First-principles data

## AlBO3 in R-3c, No. 167, temperature: 300, grain: 20, mass of: Al, mass: 103.0
Boltzmann equation in PET-MAD, on a structure that the potential relaxed and DFT didn't, with Al's mass set to 103 results
average lattice thermal conductivity at 300 K from the Boltzmann transport equation (machine-learned potential, mass of one element changed): 22.37 W/(m K)
lattice thermal conductivity along the most conductive direction at 300 K from the Boltzmann transport equation (machine-learned potential, atomic mass of one element changed): 22.50 W/(m K)
Boltzmann-transport lattice thermal conductivity κl along the poorest-conducting direction at 300 K from a machine-learned force field after mass substitution on one element: 22.12 W/(m K)
κL,max/κL,min at 300 K with the mass of one element altered (MLIP, BTE): 1.02
average isotopically pure lattice thermal conductivity at 300 K (BTE, machine-learning potential, atomic mass of one element changed): 22.69 W/(m K)
average fractional linewidth Γ/ω at T = 300 K from the ML-potential phonon BTE with a fictitious mass for one atomic species: 0.9 %